According to DFT (r2SCAN), MnSc2S4 in Fd-3m, cubic has a magnetic moment of 0.00 μB/formula unit. At the r²SCAN+rVV10 level, TiOF2 in P4mm, tetragonal shows a magnetic moment of 0.00 μB/formula unit.